DFT results

With r2SCAN+U, we obtain for rhombohedral Ba2CoLa2O12W2 (space group R-3m) a Co-site μ_spin magnitude (incl. SOC) of 2.60 μB and a net spin moment with SOC of 3.00 μB per formula unit.